Calculations on MgFe₂Al₉ [P6/mmm] with r2SCAN yield a formation energy from the elements of -0.1 eV atom⁻¹.
With r2SCAN, we obtain for Pd₈Zn [I4/mmm] a formation energy from the elements of -0.2 eV atom⁻¹.
With r2SCAN+rVV10, we obtain for TlSnCl₃ [Cmcm] a formation energy from the elements of -1.2 eV atom⁻¹.
With LDA, we obtain for Ag₂CS₃ [P2₁/m] (remark: doubtful: it includes the strain energy of another functional's geometry) a formation energy from the elements of 0.1 eV atom⁻¹.